{"formula": "tetragonal Tl4CdI6", "sg": "#128", "xc": "r2SCAN0", "formation energy [eV per atom]": -0.83}
{"formula": "monoclinic Ca2PtGaO6", "sg": "#14", "case": "temp. 600 K", "xc": "r2SCAN", "median free path (heat carriers) [nm]": 17, "median speed (heat carriers) [km/s]": 3.3, "median lifetime (heat carriers) [ps]": 4.1}